First-principles data

Within r2SCAN meta-GGA, 2-MnP₄ (P1̄) is found to have a temperature derivative of the valence band maximum energy at 300 K without thermal expansion of 0.03 meV/K, a zero-point renormalization of the valence band maximum at fixed lattice parameters of 18 meV and a VB edge energy shift ΔEv at 300 K excluding lattice expansion of 23 meV.
B1 MgS was studied in r2SCAN meta-GGA, where its temperature coefficient of the conduction band edge at 300 K (fixed lattice) equals -0.07 meV/K, its conduction band edge shift due to zero-point motion in a fixed cell equals -60 meV and its conduction band edge shift at 300 K (fixed lattice) equals -67 meV.
Within r2SCAN meta-GGA, 3R-MoS₂ (R3m) is found to have a temperature derivative of the valence band maximum energy at 300 K without thermal expansion of 0.00 meV/K, a zero-point renormalization of the valence band maximum at fixed lattice parameters of 2 meV and a VB edge energy shift ΔEv at 300 K excluding lattice expansion of 2 meV.
Within r2SCAN meta-GGA, β-SrCN2 (R-3m) is found to have a temperature coefficient of the conduction band edge at 300 K (fixed lattice) of -0.33 meV/K, a conduction band edge shift due to zero-point motion in a fixed cell of -185 meV and a conduction band edge shift at 300 K (fixed lattice) of -238 meV.
Within r2SCAN meta-GGA, magnesium carbide (Mg₂C₃) (Pnnm) is found to have a temperature coefficient of the conduction band edge at 300 K (fixed lattice) of -0.16 meV/K, a conduction band edge shift due to zero-point motion in a fixed cell of -135 meV and a conduction band edge shift at 300 K (fixed lattice) of -156 meV.
AlLiP₂S₆ (C2/c) was studied in r2SCAN meta-GGA, where its temperature derivative of the valence band maximum energy at 300 K without thermal expansion equals 0.31 meV/K, its zero-point renormalization of the valence band maximum at fixed lattice parameters equals 113 meV and its VB edge energy shift ΔEv at 300 K excluding lattice expansion equals 167 meV.